DFT results

Nb₄N₅ (space group I4/m, #87) by PET-OMAD-S (machine-learned potential) -> conventional cell volume (Z = 2) 198.9 Å³, volume per atom 11.05 Å³
Au2SbTe (space group R-3m) by r2SCAN meta-GGA -> conventional cell volume (hexagonal axes) 283.1 Å³, number of atoms in the cell 12
Sc₃Pd₂Al₃Si (space group P6̄2m, #189) by r²SCAN+SOC -> conventional cell volume 157.8 Å³, number of formula units Z 1
TaAu₅ (space group P4/mmm, #123) by HSE06 hybrid DFT -> conventional cell volume (Z = 1) 104.9 Å³
Sn₂Ge₃Se₂Te₃ (space group Imm2, #44) by DFT (PBEsol) -> conventional cell volume (20 atoms) 529.7 Å³, volume per atom 26.49 Å³
Nb₂RuMo (space group P4/mmm, #123) by DFT-LDA -> conventional cell volume (4 atoms) 62.02 Å³
Tl₃Y₂CrSe₆ (space group C2/m, #12) by r²SCAN+rVV10 -> conventional cell volume (24 atoms) 641.5 Å³, volume per atom 26.73 Å³
C₅H₃Br₂N (space group Fmm2, #42) by DFT-LDA -> conventional cell volume 571.7 Å³, number of atoms in the cell 44